{"formula": "Mg9InGa2", "sg": "P4/mmm", "xc": "r²SCAN", "unscreened Drude ħω_p [eV]": 7.53, "minimum principal-axis bare plasma energy ħω_p,min [eV]": 7.44, "energy of the lowest-lying plasmon [eV]": 11.93, "−ε1/ε2 at 633 nm": 1.6, "αs (opaque sample) [%]": 18, "visible light transmittance of a 10 nm film [%]": 18}
{"formula": "Sr2Al3Si", "sg": "R-3m", "xc": "r²SCAN", "unscreened Drude ħω_p [eV]": 4.42, "minimum principal-axis bare plasma energy ħω_p,min [eV]": 4.02, "energy of the lowest-lying plasmon [eV]": 13.04, "−ε1/ε2 at 633 nm": 0.39, "αs (opaque sample) [%]": 37, "visible light transmittance of a 10 nm film [%]": 23}
{"formula": "HoAu4", "sg": "I4/m", "xc": "r²SCAN", "unscreened Drude ħω_p [eV]": 5.05, "energy of the lowest-lying plasmon [eV]": 11.58, "−ε1/ε2 at 633 nm": 0.30, "αs (opaque sample) [%]": 40, "visible light transmittance of a 10 nm film [%]": 23, "spectral width of the indefinite-permittivity range [eV]": 0.00}
{"formula": "Sc2RuPt", "sg": "Fm-3m", "xc": "r²SCAN", "unscreened Drude ħω_p [eV]": 4.04, "energy of the lowest-lying plasmon [eV]": 12.64, "−ε1/ε2 at 633 nm": 0.56, "αs (opaque sample) [%]": 39, "visible light transmittance of a 10 nm film [%]": 43, "mean interband ε″ (800–2500 nm)": 56}
{"formula": "NiZn2Al", "sg": "P63/mmc", "xc": "r²SCAN", "unscreened Drude ħω_p [eV]": 6.59, "minimum principal-axis bare plasma energy ħω_p,min [eV]": 5.68, "energy of the lowest-lying plasmon [eV]": 15.73, "αs (opaque sample) [%]": 40, "visible light transmittance of a 10 nm film [%]": 26, "spectral width of the indefinite-permittivity range [eV]": 0.00}
{"formula": "Fe2ZrGe", "sg": "Fm-3m", "xc": "r²SCAN", "unscreened Drude ħω_p [eV]": 2.66, "energy of the lowest-lying plasmon [eV]": 19.06, "αs (opaque sample) [%]": 49, "visible light transmittance of a 10 nm film [%]": 31, "mean interband ε″ (800–2500 nm)": 30}
{"formula": "CuAgGa", "sg": "P4/nmm", "xc": "r²SCAN", "unscreened Drude ħω_p [eV]": 8.04, "minimum principal-axis bare plasma energy ħω_p,min [eV]": 7.46, "energy of the lowest-lying plasmon [eV]": 12.09, "−ε1/ε2 at 633 nm": 0.70, "αs (opaque sample) [%]": 24, "visible light transmittance of a 10 nm film [%]": 24}
{"formula": "TiNbMoGa", "sg": "P4mm", "xc": "r²SCAN", "unscreened Drude ħω_p [eV]": 2.96, "energy of the lowest-lying plasmon [eV]": 20.16, "αs (opaque sample) [%]": 41, "visible light transmittance of a 10 nm film [%]": 14, "spectral width of the indefinite-permittivity range [eV]": 0.00, "mean interband ε″ (800–2500 nm)": 42}
{"formula": "HfTi4Ru", "sg": "C2/m", "xc": "r²SCAN", "unscreened Drude ħω_p [eV]": 2.82, "minimum principal-axis bare plasma energy ħω_p,min [eV]": 2.54, "energy of the lowest-lying plasmon [eV]": 9.65, "αs (opaque sample) [%]": 42, "visible light transmittance of a 10 nm film [%]": 16, "spectral width of the indefinite-permittivity range [eV]": 0.00}
{"formula": "MoNiPd4", "sg": "P2/m", "xc": "r²SCAN", "unscreened Drude ħω_p [eV]": 4.70, "minimum principal-axis bare plasma energy ħω_p,min [eV]": 2.92, "energy of the lowest-lying plasmon [eV]": 8.73, "−ε1/ε2 at 633 nm": 0.41, "αs (opaque sample) [%]": 28, "visible light transmittance of a 10 nm film [%]": 14}
{"formula": "LaY2Cu4Ga2", "sg": "C2/m", "xc": "r²SCAN", "unscreened Drude ħω_p [eV]": 3.64, "minimum principal-axis bare plasma energy ħω_p,min [eV]": 2.87, "energy of the lowest-lying plasmon [eV]": 12.92, "−ε1/ε2 at 633 nm": 0.75, "αs (opaque sample) [%]": 36, "visible light transmittance of a 10 nm film [%]": 36}
{"formula": "Sc4NiRh2Pd", "sg": "R-3m", "xc": "r²SCAN", "unscreened Drude ħω_p [eV]": 5.67, "energy of the lowest-lying plasmon [eV]": 11.10, "−ε1/ε2 at 633 nm": 0.52, "αs (opaque sample) [%]": 40, "visible light transmittance of a 10 nm film [%]": 50, "spectral width of the indefinite-permittivity range [eV]": 0.00}